Calculated properties

C28H20CuN6O8S2 [P-1] by r²SCAN+rVV10 → average volume of copper atoms by Bader partitioning 10.6 Å3, average volume of carbon atoms by Bader partitioning 10.0 Å3, average volume of oxygen atoms by Bader partitioning 16.6 Å3, average volume of nitrogen atoms by Bader partitioning 12.1 Å3, average volume of hydrogen atoms by Bader partitioning 5.7 Å3, average volume of sulfur atoms by Bader partitioning 26.9 Å3
Ca2RuPtN [No. 123] by r²SCAN → average volume of calcium atoms by Bader partitioning 12.3 Å3, average volume of ruthenium atoms by Bader partitioning 21.0 Å3, average volume of platinum atoms by Bader partitioning 31.9 Å3, average volume of nitrogen atoms by Bader partitioning 11.8 Å3
Fe2Pt8In [No. 12] by r²SCAN → average volume of iron atoms by Bader partitioning 9.6 Å3, average volume of platinum atoms by Bader partitioning 16.9 Å3, average volume of indium atoms by Bader partitioning 13.1 Å3
Na2Mn(CO3)2 [No. 148] by r²SCAN+U → average volume of sodium atoms by Bader partitioning 8.3 Å3, average volume of manganese atoms by Bader partitioning 10.0 Å3, average volume of carbon atoms by Bader partitioning 3.1 Å3, average volume of oxygen atoms by Bader partitioning 14.6 Å3